First-principles data

crystal & symmetry & case & method & harmonic heat capacity CV at 298 K (r2SCAN) [J/(mol K)] \\
\hline
La2Zr2O7 & Fd-3m & element: La & r2SCAN, harmonic, at constant volume & 222 \\
calcium molybdenum oxide (Ca3MoO6) & R-3, no. 148 & - & r2SCAN, harmonic, at constant volume & 195 \\
RbLi2BO3 & Pnma & - & r2SCAN+rVV10, harmonic, at constant volume & 118.3 \\
intermetallic MnFe5 & P63mc, no. 186 & - & r2SCAN, harmonic, at constant volume & 136.8 \\
dysprosium disilicate (Dy2Si2O7) & P-1, no. 2 & - & r2SCAN, harmonic, at constant volume & 187 \\
Ag2HgGeTeS3 & P1, no. 1 & element: Ge & r2SCAN+rVV10, harmonic, at constant volume & 187.2 \\
titanium tantalum gallium antimonide (Ti2Ta2Ga5Sb3) & P2, no. 3 & element: Sb & r2SCAN+rVV10, harmonic, at constant volume & 283 \\
MgZrN2 & I41/amd & - & r2SCAN, harmonic, at constant volume & 76.0 \\